We ran DFT (r2SCAN) on monoclinic NaTl4 (#12) and found that its cell volume (Z = 2) is 292.2 Å³ and its volume per atom is 29.22 Å³.

When orthorhombic TaCoIrAl5 (#25) is calculated with r²SCAN+rVV10, the cell volume (Z = 1) is 113.3 Å³.

When rhombohedral MgMnS2 (#160) is calculated with DFT (LDA) (remark: not the ground state), the unit-cell volume (hexagonal axes) is 256.6 Å³, the number of atoms in the cell is 12 and the volume per atom is 21.38 Å³.

When trigonal In4NPBi2 (#156) is calculated with DFT (PBEsol), the volume of the conventional unit cell is 207.4 Å³ and the number of atoms in the cell is 8.

We ran PET-MAD-S 1.6 (machine-learned potential) on tetragonal Cs2K2Mg4SbAs3 (#107) and found that its conventional cell volume is 737.0 Å³ and its number of formula units Z is 2.

We ran MACE-MPA-0 (machine-learned potential) on Sc2GaAlO6 (R3) and found that its cell volume (hexagonal axes) is 315.2 Å³ and its number of atoms in the cell is 30.

We ran DFT (PBEsol) on rhombohedral Mg3ZnGe2O8 (#166) and found that its unit-cell volume (hexagonal axes, 42 atoms) is 426.5 Å³.

When B2 PdAl (#221) is calculated with HISS, the volume of the conventional unit cell is 28.26 Å³ and the number of formula units Z is 1.

When TiBrF3 (Cmc21) is calculated with rev-vdW-DF2, the conventional cell volume is 372.2 Å³ and the number of atoms in the cell is 20.

When LuNpF6 (Pmn21) is calculated with DFT (r2SCAN), the unit cell volume is 208.2 Å³ and the number of formula units Z is 2.

When face-centered cubic Rh is calculated with SCAN, the conventional cell volume (4 atoms) is 55.00 Å³.

We ran r²SCAN+rVV10 on cubic NiBi3 (#204) and found that its unit-cell volume is 865.9 Å³ and its number of formula units Z is 8.

When rhombohedral LiNO3 (#167) is calculated with MACE-MPA-0+D3(BJ) (machine-learned potential), the unit cell volume (hexagonal axes, Z = 6) is 298.7 Å³.

When tetragonal Au5Ag4Ge (#123) is calculated with DFT (PBEsol), the cell volume V is 169.6 Å³ and the number of formula units Z is 1.

When orthorhombic Ga3SiCN3 (#31) is calculated with DFT (r2SCAN), the conventional cell volume (Z = 2) is 177.0 Å³.

When orthorhombic Na2LiO9 (#44) is calculated with DFT (r2SCAN), the unit cell volume is 276.7 Å³ and the number of formula units Z is 2.

We ran DFT (r2SCAN) on hexagonal TaRhP2 (#194) and found that its volume of the conventional unit cell (8 atoms) is 120.6 Å³.

When ZrGeO4 (I41/a) is calculated with r²SCAN+rVV10, the cell volume is 249.8 Å³ and the number of formula units Z is 4.

When NaBaTa2O6 (P4/mmm) is calculated with hybrid DFT (HSE06), the unit cell volume is 129.6 Å³, the number of atoms in the cell is 10 and the volume per atom is 12.96 Å³.

When monoclinic LaScHfO5 (#14) is calculated with DFT (r2SCAN), the volume of the unit cell (32 atoms) is 396.2 Å³.

When GeSn2 (P-3m1) is calculated with DFT (PBEsol), the unit cell volume (12 atoms) is 368.2 Å³.

We ran MACE-MPA-0 (machine-learned potential) on La2CuGa (P4/mmm) and found that its unit-cell volume (4 atoms) is 102.0 Å³.

We ran BLYP on rhombohedral Cs2KInCl6 (#148) and found that its volume of the unit cell (hexagonal axes, 30 atoms) is 1101 Å³.

We ran r²SCAN+rVV10 on Ag2ZnSnS4 (I-42m) and found that its unit cell volume is 361.1 Å³ and its number of formula units Z is 2.